Simulation summary

Ge2S3Br2 in P-1 by HSE06 → theoretical band gap 3.60 eV
Ga4AsPSb2 in I-4, +1.5% uniaxial strain along [100], other dimensions held by r2SCAN → theoretical band gap 0.77 eV
Na2ZnBr4 in Cmmm by HSE06 → theoretical band gap 4.48 eV
RbPa2Br8 in P-1 by HSE06 → theoretical band gap 0.79 eV